compound & space group & functional & result \\
\hline
rhombohedral ZrCu$_8$In$_3$ & R3m, #160 & r2SCAN & energy above hull 0.0 meV/atom; cohesive energy 3.79 eV/atom; states at Fermi level 0.27 per eV per atom; unenhanced Sommerfeld coefficient 7.6 mJ/(mol K²); density 8.94 g/cm³ \\
tetragonal VRhPd$_6$ & P4/mmm, #123 & PBEsol+DMFT & electronic heat capacity coefficient γ 30.544 mJ/(mol K²) \\
rhombohedral Hf$_4$FeCo$_2$ & R-3m, #166 & r2SCAN & energy above hull 143 meV/atom; cohesive energy 5.80 eV/atom; states at Fermi level 0.57 per eV per atom; unenhanced Sommerfeld coefficient 9.38 mJ/(mol K²); density 12.27 g/cm³; formation energy with spin-orbit coupling -0.158 eV/atom \\
orthorhombic Y$_6$NiIr$_5$ & Cmmm, #65 & r2SCAN & energy above hull 30 meV/atom; cohesive energy 6.20 eV/atom; states at Fermi level 0.37 per eV per atom; unenhanced Sommerfeld coefficient 10.6 mJ/(mol K²); density 10.83 g/cm³; formation energy with spin-orbit coupling -0.761 eV/atom \\